DFT results

- double perovskite CrMnLa2O6: r2SCAN+U electron effective mass mn* (density of states) 1.2 m₀, CB effective density of states at 300 K 3.3e+19 cm⁻³, E(next same-spin CB) − E(lowest CB) 1.63 eV, effective hole mass 1.3 m₀, hole DOS mass mdh 2.4 m₀, valence band effective density of states Nv at 300 K 9.5e+19 cm⁻³
- Al4EuS7 (No. 31): r2SCAN electron effective mass mn* (density of states) 0.49 m₀, CB effective density of states at 300 K 8.5e+18 cm⁻³, E(next same-spin CB) − E(lowest CB) 0.41 eV, separation between the spin-up and spin-down conduction band minima 0.23 eV, hole DOS mass mdh 47 m₀, valence band effective density of states Nv at 300 K 8.1e+21 cm⁻³
- K3CuMg2Cl9 (C2/m): r2SCAN electron effective mass mn* (density of states) 3.6 m₀, CB effective density of states at 300 K 1.7e+20 cm⁻³, E(next same-spin CB) − E(lowest CB) 3.74 eV, effective hole mass 2.8 m₀, hole DOS mass mdh 5.9 m₀, valence band effective density of states Nv at 300 K 3.6e+20 cm⁻³
- zinc sulphide (No. 156): r2SCAN electron effective mass mn* (density of states) 0.20 m₀, CB effective density of states at 300 K 2.3e+18 cm⁻³, energy offset of the second conduction band from the first 0.02 eV, effective hole mass 1.3 m₀, hole DOS mass mdh 1.8 m₀, valence band effective density of states Nv at 300 K 6e+19 cm⁻³; vs experiment: ZnS (phase not stated): hole mass = 0.59 m_e
- Rb3SbS3 (No. 198): r2SCAN+rVV10 electron effective mass mn* (density of states) 4.5 m₀, CB effective density of states at 300 K 2.4e+20 cm⁻³, energy offset of the second conduction band from the first 0.00 eV, effective hole mass 14 m₀, hole DOS mass mdh 17 m₀, valence band effective density of states Nv at 300 K 1.8e+21 cm⁻³
- lanthanum yttrium oxide (No. 11): r2SCAN electron effective mass mn* (density of states) 0.66 m₀, CB effective density of states at 300 K 1.3e+19 cm⁻³, energy offset of the second conduction band from the first 1.73 eV, effective hole mass 2.6 m₀, hole DOS mass mdh 7.1 m₀, valence band effective density of states Nv at 300 K 4.7e+20 cm⁻³
- MnRbCs2Cl6 (No. 139): r2SCAN+U+rVV10 electron effective mass mn* (density of states) 1.9 m₀, CB effective density of states at 300 K 6.6e+19 cm⁻³, separation between the spin-up and spin-down conduction band minima 2.57 eV, effective hole mass 1.8 m₀, hole DOS mass mdh 4.2 m₀, valence band effective density of states Nv at 300 K 2.2e+20 cm⁻³
- MnCoBi2O6 (No. 15): r2SCAN+U electron effective mass mn* (density of states) 0.66 m₀, CB effective density of states at 300 K 1.4e+19 cm⁻³, E(next same-spin CB) − E(lowest CB) 0.54 eV, separation between the spin-up and spin-down conduction band minima 1.14 eV, effective hole mass 3.5 m₀, hole DOS mass mdh 3.8 m₀